Simulation summary

DFT (r2SCAN) predicts that Co<sub>2</sub>SO<sub>5</sub> in C2, #5 has a net magnetic moment of 0.00 μB per formula unit.
DFT-PBE gives Cs<sub>2</sub>Na<sub>2</sub>PdSn<sub>4</sub> in C2/c, #15 a total magnetic moment of 0.00 μB/formula unit.
r2SCAN+U gives Sr<sub>8</sub>Cr<sub>3</sub>RuO<sub>16</sub> in I422, #97 a magnetic moment of 0.00 μB/formula unit.
DFT (r2SCAN) gives Eu2RhIr3 in R-3m a total spin moment per formula unit of 12.37 μB.
HSE06+D3 gives Al4(P2S6)3 in C2 a net magnetic moment of 0.00 μB/formula unit.
r2SCAN+rVV10 gives Tl3AmSe3 in P21/m a magnetic moment per formula unit of 6.00 μB.
DFT (r2SCAN) predicts that RaBaPt in R3m, #160 has a total spin moment of 0.00 μB per formula unit.
DFT-PBE predicts that YNi<sub>4</sub>Al<sub>8</sub> in I4/mmm, #139 has a total spin moment of 0.00 μB per formula unit.
r2SCANh gives YAgBi22Al8O48 in P1 a magnetic moment per formula unit of 0.00 μB.
DFT (r2SCAN) predicts that MnCo3O6 in Cmmm has a total magnetic moment of 0.00 μB per formula unit.
DFT (r2SCAN) predicts that Sc<sub>4</sub>ZrC<sub>4</sub> in I4/m, #87 (remark: the magnetic order is undecided) has a net magnetic moment of 0.79 μB per formula unit.
mBEEF predicts that Ni<sub>4</sub>Au<sub>5</sub> in I4/mmm, #139 (remark: another spin order may be lower) has a magnetic moment per formula unit of 3.11 μB.
DFT (r2SCAN) gives SnV<sub>16</sub>Si<sub>7</sub>O<sub>56</sub> in R-3, #148 a net moment of 0.00 μB/formula unit.
DFT (r2SCAN) gives Ga<sub>4</sub>Fe<sub>4</sub>N in I4/mmm, #139 (remark: another spin order may be lower) a total spin moment per formula unit of 5.82 μB.
DFT-PBEsol predicts that Nb<sub>2</sub>Co<sub>2</sub>NiPtSi<sub>4</sub> in C222, #21 (remark: another spin order may be lower) has a net magnetic moment of 0.54 μB per formula unit.
r2SCAN+rVV10 gives MgCd<sub>4</sub>Te<sub>5</sub> in P3m1, #156 a magnetic moment per formula unit of 0.00 μB.
DFT-PBE gives Li2MnCoAs2 in P-4m2 (remark: doubtful; another spin order may be lower) a magnetic moment of 1.65 μB/formula unit.
DFT (r2SCAN) predicts that Ba<sub>3</sub>Mn<sub>4</sub>Ni<sub>2</sub>P<sub>6</sub> in P-3m1, #164 has a total magnetic moment per formula unit of 0.00 μB.
DFT-PBEsol gives CaSbO2I in Cmcm a net magnetic moment of 0.00 μB/formula unit.
DFT-PBE predicts that FeBi<sub>2</sub>SnO<sub>6</sub> in Cm, #8 (remark: not the ground state) has a magnetic moment of 4.03 μB/formula unit.
DFT (r2SCAN) predicts that Pt<sub>7</sub>Ge in I4mm, #107 has a net moment of 0.00 μB/formula unit.
DFT (r2SCAN) gives YZrSb in I4/mmm, #139 (remark: the magnetic order is undecided) a net magnetic moment of 0.4 μB per formula unit.
DFT-PBE predicts that KNiO2 in I-42d has a total spin moment of 0.00 μB/formula unit.
DFT (r2SCAN) gives NdSb2O4I in P4/mmm (remark: another spin order may be lower) a magnetic moment of 3.00 μB/formula unit.
DFT (r2SCAN) predicts that Au3Ga in Cmcm has a net moment per formula unit of 0.00 μB.
DFT (r2SCAN) gives RbBaIrH<sub>6</sub> in R-3m, #166 a magnetic moment of 0.00 μB/formula unit.
r2SCAN+rVV10 gives SrBi<sub>3</sub> in Pm-3m, #221 a net magnetic moment of 0.00 μB/formula unit.
r2SCAN+rVV10 predicts that LiCuTe in F-43m, #216 has a magnetic moment of 0.00 μB per formula unit.
DFT (r2SCAN) predicts that NdScGe in I4/mmm, #139 (remark: 4f moments left out) has a total spin moment per formula unit of 1.00 μB.
r2SCAN+rVV10 gives Ca<sub>3</sub>Ag<sub>2</sub>Zn<sub>2</sub>P<sub>4</sub> in P-3m1, #164 a magnetic moment per formula unit of 0.00 μB.
DFT (r2SCAN) predicts that RhF<sub>3</sub> in R-3c, #167 has a total magnetic moment of 0.00 μB/formula unit.
DFT (r2SCAN) predicts that MnZnSb in P2<sub>1</sub>/m, #11 has a net magnetic moment of 0.00 μB/formula unit.